According to r2SCAN, Cr2PdPt6 in C2/m has a modulus of the Cr atomic spin moment with SO coupling of 3.05 μ_B. At the r2SCAN level, BiNpF in C2/m shows a modulus of the Np atomic spin moment with SO coupling of 3.39 μ_B. According to r2SCAN, LiFePuO6 in P4_2nm has a modulus of the Fe atomic spin moment with SO coupling of 2.85 μ_B and a modulus of the Pu atomic spin moment with SO coupling of 1.14 μ_B. According to r2SCAN+rVV10, YUS4 in C2/m has a modulus of the U atomic spin moment with SO coupling of 1.08 μ_B. According to r2SCAN+rVV10, RbFePuSe3 in P21/m has a modulus of the Fe atomic spin moment with SO coupling of 3.30 μ_B and a modulus of the Pu atomic spin moment with SO coupling of 4.54 μ_B. At the r2SCAN level, NbMnAu2 in P4/mmm shows a modulus of the Mn atomic spin moment with SO coupling of 4.18 μ_B. At the r2SCAN level, V2RuPt in C2/m shows a modulus of the V atomic spin moment with SO coupling of 0.40 μ_B. At the r2SCAN level, Ba2CaBiO6 in Fm-3m shows a modulus of the O atomic spin moment with SO coupling of 0.17 μ_B and a spin contribution to the total magnetic moment with SOC of 1.00 μB per formula unit. At the r2SCAN level, YbOSe in P4/nmm shows a modulus of the Yb atomic spin moment with SO coupling of 0.56 μ_B and a spin contribution to the total magnetic moment with SOC of 0.59 μB per formula unit. At the r2SCAN level, PuWB4 in Pbam shows a modulus of the Pu atomic spin moment with SO coupling of 4.07 μ_B. At the r2SCAN level, Cr5Te6 in P-31c shows a modulus of the Te atomic spin moment with SO coupling of 0.19 μ_B and a spin contribution to the total magnetic moment with SOC of 18.05 μB per formula unit. According to r2SCAN, Li4GdBiO6 in C2 has a modulus of the Gd atomic spin moment with SO coupling of 6.82 μ_B and a spin contribution to the total magnetic moment with SOC of 6.97 μB per formula unit. According to r2SCAN+U+rVV10, CsWCl6 in R-3 has a modulus of the W atomic spin moment with SO coupling of 0.59 μ_B. At the r2SCAN level, PuSe2 in P4/nmm shows a modulus of the Pu atomic spin moment with SO coupling of 4.67 μ_B and a spin contribution to the total magnetic moment with SOC of 4.80 μB per formula unit. At the r2SCAN+rVV10 level, NaAgMnTe2 in P3m1 shows a modulus of the Mn atomic spin moment with SO coupling of 4.35 μ_B. At the r2SCAN+rVV10 level, EuCuCmTe3 in Cmcm shows a modulus of the Eu atomic spin moment with SO coupling of 6.87 μ_B, a Cm spin moment magnitude (with SOC) of 6.65 μ_B and a spin contribution to the total magnetic moment with SOC of 6.96 μB per formula unit. At the r2SCAN+rVV10 level, TlCuPuSe3 in Cmcm shows a modulus of the Pu atomic spin moment with SO coupling of 4.06 μ_B and a spin contribution to the total magnetic moment with SOC of 3.88 μB per formula unit. According to r2SCAN, TaCoAs in Pnma has a modulus of the Co atomic spin moment with SO coupling of 0.80 μ_B and a spin contribution to the total magnetic moment with SOC of 0.79 μB per formula unit. According to r2SCAN+rVV10, RaEuCl4 in P4/mmm has a modulus of the Eu atomic spin moment with SO coupling of 6.88 μ_B and a spin contribution to the total magnetic moment with SOC of 6.98 μB per formula unit. At the r2SCAN level, CaCoSn2 in Cmcm shows a modulus of the Co atomic spin moment with SO coupling of 0.66 μ_B. According to r2SCAN, RbZnPuF6 in Imma has a modulus of the Pu atomic spin moment with SO coupling of 4.27 μ_B and a spin contribution to the total magnetic moment with SOC of 4.86 μB per formula unit. According to r2SCAN+U, CsRb2NpCl6 in P21/c has a modulus of the Np atomic spin moment with SO coupling of 3.57 μ_B and a spin contribution to the total magnetic moment with SOC of 3.88 μB per formula unit. At the r2SCAN+U level, AlCrUO6 in P-31c shows a modulus of the Cr atomic spin moment with SO coupling of 2.37 μ_B, a modulus of the U atomic spin moment with SO coupling of 0.14 μ_B and a spin contribution to the total magnetic moment with SOC of 2.99 μB per formula unit. At the r2SCAN+U level, Sr3LaMn2W2O12 in P1 shows a modulus of the Mn atomic spin moment with SO coupling of 4.15 μ_B.